Calculated properties

Compound & Symmetry & Theory & Psp [μC/cm²] & Upper-bound estimate of the polarization reversal barrier Eb [meV atom⁻¹] & Upper limit on the depth of the polar energy well [meV atom⁻¹] & Intrinsic coercive field Ec (upper bound) [MV/cm] & Excess energy of the non-polar reference phase over the polar crystal [meV atom⁻¹] \\
\hline
BaInAsO & Pmc2_1, no. 26 & r2SCAN+rVV10 & 30.6 & 78.5 & 78.5 & 24.1 & 78.5 \\